Simulation summary

Within r²SCAN, Li5Ag2CuMg4Ge4Te16 (space group P2) is found to have a total magnetic moment per formula unit of 0.00 μB.
RuH3 (space group R-3c) was studied in WC, where its total magnetic moment per formula unit equals 0.00 μB.